DFT results

VSn (space group No. 191), -1% biaxial strain in the (10-10) plane by PBEsol+DMFT -> electronic heat capacity coefficient γ 7.184 mJ/(mol K²)
Y2Rh3Ge (space group No. 166) by PBEsol+DMFT -> electronic heat capacity coefficient γ 7.938 mJ/(mol K²)
RuPt4Pd (space group No. 123) by PBEsol+DMFT -> electronic heat capacity coefficient γ 18.234 mJ/(mol K²)
Hf4Ir3RhCo4Ga4 (space group No. 215) by PBEsol+DMFT -> electronic heat capacity coefficient γ 76.18 mJ/(mol K²)
LaFeAl3 (space group No. 221) by PBEsol+DMFT -> electronic heat capacity coefficient γ 3.570 mJ/(mol K²)
CdRh2In (space group No. 225) by PBEsol+DMFT -> electronic heat capacity coefficient γ 4.296 mJ/(mol K²)
Co2CuIn2 (space group No. 139), +2.4% uniaxial strain along [100] by PBEsol+DMFT -> electronic heat capacity coefficient γ 86.60 mJ/(mol K²)
CsCl-type FeSi by PBEsol+DMFT -> electronic heat capacity coefficient γ 1.942 mJ/(mol K²); vs experiment: FeSi (cubic, P213): Sommerfeld coefficient = 5.1 mJ/(mol K²) (linear term below 0.1 K, from defect-induced carriers)
CoNi7B4 (space group No. 38), +2% uniaxial strain along [001] by PBEsol+DMFT -> electronic heat capacity coefficient γ 28.57 mJ/(mol K²)
CoAl6 (space group No. 166) by PBEsol+DMFT -> electronic heat capacity coefficient γ 13.573 mJ/(mol K²)
Co2N (space group No. 58) by PBEsol+DMFT -> electronic heat capacity coefficient γ 14.337 mJ/(mol K²)
VCo2Zn (space group No. 123) by PBEsol+DMFT -> electronic heat capacity coefficient γ 14.324 mJ/(mol K²)
NbAu4 (space group No. 87) by PBEsol+DMFT -> electronic heat capacity coefficient γ 15.115 mJ/(mol K²)
Zr6CrAs2 (space group No. 189), at 5 GPa by PBEsol+DMFT -> electronic heat capacity coefficient γ 18.540 mJ/(mol K²)
HfMoSi2C4 (space group No. 156) by PBEsol+DMFT -> electronic heat capacity coefficient γ 4.672 mJ/(mol K²)
Ti6IrCo (space group No. 139) by PBEsol+DMFT -> electronic heat capacity coefficient γ 38.616 mJ/(mol K²)
SrRu2Si2 (space group No. 139) by PBEsol+DMFT -> electronic heat capacity coefficient γ 5.090 mJ/(mol K²)
Y5Ti3N8 (space group No. 166) by PBEsol+DMFT -> electronic heat capacity coefficient γ 13.60 mJ/(mol K²)
Ru3Al2B2 (space group No. 65) by PBEsol+DMFT -> electronic heat capacity coefficient γ 8.568 mJ/(mol K²)
L12 TiCo3 (space group No. 221), +0.75% uniaxial strain along [111] by PBEsol+DMFT -> electronic heat capacity coefficient γ 22.940 mJ/(mol K²)
NdNi2Sb2 (space group P4/nmm), (100) surface, 4.4 Å film by PBEsol+DMFT -> electronic heat capacity coefficient γ 7.690 mJ/(mol K²)
TiS (space group No. 187), +2.25% shear strain between [1-100] and [0001] by PBEsol+DMFT -> electronic heat capacity coefficient γ 0.846 mJ/(mol K²)
Y2Co5P2 (space group No. 123), -3% biaxial strain in the (001) plane by PBEsol+DMFT -> electronic heat capacity coefficient γ 17.631 mJ/(mol K²)
SrPdSb, slab model of the (11-20) surface, about 9 Å thick (on the ordered crystal's own axes), with As for the outermost Sb by PBEsol+DMFT -> electronic heat capacity coefficient γ 6.063 mJ/(mol K²)